DFT results

When high-temperature Ru₂Ge₃ is calculated with SevenNet-0 (machine-learned potential), the cell volume V is 314.6 Å³ and the number of atoms in the cell is 20.
We ran GGA-PBE on TaLaSn₂O₆ (space group C2/m) and found that its unit cell volume is 319.8 Å³, its number of formula units Z is 2 and its volume per atom is 15.99 Å³.
When Be₂IrTi (space group Fm3̄m) is calculated with DFT-LDA, the conventional cell volume (16 atoms) is 173.9 Å³.
We ran r²SCAN on ZnRu₅Zr₂B₂ (space group P4/mbm) and found that its unit cell volume is 266.0 Å³ and its number of atoms in the cell is 20.